Pd3Cu3Au2 (Cmmm) by EAM (force field) → cell volume V (Z = 2) 229.0 Å³
AgIn2Te3I (Cm) by GGA-PBEsol → cell volume V 499.2 Å³, number of formula units Z 2
MgAg8In2 (C2/m) by GGA-PBEsol → unit cell volume 388.1 Å³, number of atoms in the cell 22, volume per atom 17.64 Å³
fcc elemental rhodium by AM05 → conventional cell volume 53.81 Å³, number of atoms in the cell 4
Ti6Ga2Se (Fm-3m) by r²SCAN → cell volume (36 atoms) 638.6 Å³
Pd4Pt5Ge4 (I4/m) by r²SCAN → unit cell volume (26 atoms) 393.4 Å³
Rb2PdC2 (P-3m1) by r²SCAN → cell volume V (5 atoms) 132.5 Å³
MnCoRuSn (Pmmm) by HSE06 → unit cell volume 60.15 Å³, number of atoms in the cell 4
Hg3SSeTe (P3m1) by GGA-PBE → conventional cell volume (6 atoms) 189.0 Å³
Ga4PBiSb2 (R3m) by PET-MAD-S 1.6 (machine-learned potential) → unit cell volume (hexagonal axes, Z = 3) 658.6 Å³
MgZr2Si (P4/mmm) by GGA-PBEsol → volume of the conventional unit cell 74.79 Å³, number of atoms in the cell 4
In2TeSe (P4/mmm) by GGA-PBEsol → unit cell volume 100.3 Å³, number of formula units Z 1
Li2BaBi2 (I4/mmm) by r²SCAN → unit cell volume (Z = 2) 292.2 Å³
Ti2Cd (I4/mmm) by GGA-PBEsol → cell volume V 105.5 Å³, number of atoms in the cell 6
Rb2Li2ZrS4 (C2) by MACE-MPA-0 (machine-learned potential) → unit cell volume 1019 Å³, number of atoms in the cell 36
HfSi2O6 (C2) by GGA-PBEsol → unit cell volume (18 atoms) 278.5 Å³